Computed values

Rb2CaCeSe4 (space group P2/m, No. 10) / HSE06 / calculated band gap: 1.74 eV
Na2Pd(NO3)4 (space group P2_1/c, No. 14) / r²SCAN shifted to the HSE06 gap / onset of direct absorption at 1 per μm: 4.73 eV / calculated onset above band gap: 0.80 eV / onset of direct absorption at 10 per μm: 5.29 eV / direct absorption at 589 nm: 0.00 per μm / efficiency of an ideal solar cell 0.5 μm thick by direct absorption: 0.0 %
Mg6Sb2PN (space group Fm-3m) / HSE06 / electronic permittivity: 12.3 / refractive index: 3.50 / birefringence: 0.000 / reflectance below the gap: 0.309 / electronic polarisability: 36.4 Å³ per formula unit
RbGeB3O7 (space group Pna2_1, No. 33) / r²SCAN (remark: signs depend on the cell's orientation) / second-harmonic coefficient (d33): -1.19 pm/V / second-harmonic coefficient (d32): 0.69 pm/V / second-harmonic coefficient (d31): 0.37 pm/V
Cs2TlBiF6 (space group Fm-3m, No. 225), holes / r²SCAN+SOC / Seebeck coefficient at 600 K (doping 1e+18 per cm³): 464 μV/K / Seebeck coefficient at 600 K (doping 1e+19 per cm³): 270 μV/K / Seebeck coefficient at 600 K (doping 1e+20 per cm³): 107 μV/K
cubic pyrochlore Ca2Ta2O7, for T = 300 K / r²SCAN / frequency below which heat is carried (50%): 69 cm-1 / frequency below which heat is carried (90%): 247 cm-1
(110) LaPtAs surface (space group I4_1md, No. 109), film thickness 5.9 Å / GGA-PBEsol / surface electron affinity: 3.43 eV
tetradymite-type Bi2TeSe2, Se on the Te site, at the allowed chemical potentials that minimize its formation energy / r²SCAN+rVV10 with HSE06 band edges (remark: Its formation energy is below zero at every Fermi level, so either the crystal takes up this defect in bulk, or a competing phase that would limit it isn't listed) / formation energy with Fermi level at valence band top (charge +2): -0.25 eV / formation energy with Fermi level at valence band top (charge 0): -0.12 eV
Ag3In7Sn2 (space group P3m1, No. 156), neutral In on the Sn site (next to 3 Ag, 3 In and 6 Sn), 36-atom simulation cell, with respect to the elemental phases / PET-MAD-S 1.6 (machine-learned potential) / formation energy: -0.22 eV
BaCaBiI (space group R-3m) / r²SCAN+SOC / valence spin splitting: 0.00 meV / valence spin splitting coefficient α: 0.00 eV Å / conduction spin splitting: 0.00 meV / conduction spin splitting coefficient α: 0.00 eV Å
Ti6C3O2 (space group C2/m, No. 12) / r²SCAN / reflectance (450 nm): 42 % / reflectance (550 nm): 52 % / reflectance (633 nm): 56 % / reflectance (650 nm): 57 %
SrHfO3(001)/Cu(111) interface / r²SCAN+rVV10 (remark: this method failed a lab check: a work of adhesion's change between two substrates) / work of separation: 1.17 J/m² / work of adhesion (at most twice the metal's surface energy): 1.17 J/m² / contact angle: 112 degrees
Sc4P3Se (space group Cmmm, No. 65) / r²SCAN / elastic constant (C11): 189 GPa / elastic constant (C12): 36.7 GPa / elastic constant (C13): 73.7 GPa / elastic constant (C22): 229 GPa / elastic constant (C23): 36.8 GPa / elastic constant (C33): 190 GPa
Tb3O2(SeO3)2Cl (space group Pnma) / HSE06 (remark: 4f levels left out) / calculated band gap: 5.62 eV
AlB2-type NbB2 (space group P6/mmm) / MS-B86bl / volume: 9.2 Å³ per atom
(110) A15 V3Al surface, top layer 2 Al, then 2 V / r²SCAN / work function: 4.39 eV
PtOF2 (space group Pca2_1, No. 29), native O interstitial / DD-RSH-CAM / transition level above valence band (+1/0): 1.34 eV / transition level below conduction band (+1/0): 2.27 eV
MgSb6S8I4 (space group P-1, No. 2) / r²SCAN+rVV10 / electrons per atom (filled shells, Sb 5s): 1.9 / band centre from the valence band top (filled shells, Sb 5s): -8.07 eV / electrons per atom (filled shells, Sb 5p): 2.4 / electrons per atom (filled shells, S 3p): 4.6 / band centre from the valence band top (filled shells, S 3p): -2.63 eV / electrons per atom (filled shells, I 5p): 5.3
Pd(001) on GaN(10−10) (wurtzite structure) / r²SCAN+rVV10 (remark: this method failed its lab check) / work of separation: 2.63 J/m² / work of adhesion (at most twice the metal's surface energy): 2.63 J/m² / contact angle: 75 degrees
Hf4GaSb (space group P4/mcc, No. 124) / r²SCAN / states at the Fermi level: 0.39 per eV per atom
EuCo2P2 (space group I4/mmm, No. 139) / r²SCAN / quadrupole coupling size (Co): 13.4 MHz / highest NQR line (Co): 2.87 MHz / field gradient Vzz (P): 2.35 ×10²¹ V/m² / field gradient's asymmetry (P): 0.00
BaMn3FeF11 (space group R3c, No. 161) / HSE06 / calculated band gap: 2.13 eV
amorphous Zr2Al2O7, Ti on Zr's site / HSE06 (remark: this method missed its lab check; a learned potential made the glass) / standard deviation over sites of the vertical level above valence band (charge 0 to -1): 0.36 eV / standard deviation over sites of the vertical level above valence band (charge -1 to 0): 0.34 eV
TiNiRhSn (space group I-4m2, No. 119) / r²SCAN / states at Fermi level with spin-orbit coupling: 0.19 per eV per atom
Ta2O5 (space group P-1), on the lattice of V2O5 / M06 / calculated band gap: 5.59 eV [experimental value: unstrained Ta2O5 (phase not stated): band gap 4.0 eV (approximate)]
Al2NP (space group R3m, No. 160), Si-on-N substitution, 1/7 substitution / r²SCAN+D4 / calculated widest gap near the Fermi level: 0.462 eV / calculated gap between filled and empty levels: 0.000 eV
Ba3SrSb2O9 (space group P-1, No. 2), vacant Sr site, site multiplicity 1, Wyckoff letter b, coordinates 0, 0, 0.5 / HSE06 / transition level above valence band (+4/+3): 0.81 eV / transition level below conduction band (+4/+3): 4.31 eV
tetragonal Cu3AsS4 / r²SCAN / net magnetic moment: 0.00 μB per atom
Ir2P/GaN(10-10) Schottky contact / r²SCAN with HSE06 band edges (remark: this method failed its lab check) / electron barrier: 0.67 eV / hole barrier: 2.49 eV
BaSr3Sn2Te6 (space group P1) / Hartree-Fock (remark: doubtful: it includes the strain energy of another functional's geometry) / energy of mixing from Ba2SnTe3 and Sr2SnTe3 in the C2/c structure: -1.510 meV/atom
La3Cu3Sb4 (space group I-43d), +1.5% biaxial strain in the (110) plane / PET-OMat-S (machine-learned potential) / volume: 24.7 Å³ per atom
CuC6N2H4SCl (space group Ima2, No. 46) / HSE06 / calculated band gap: 1.69 eV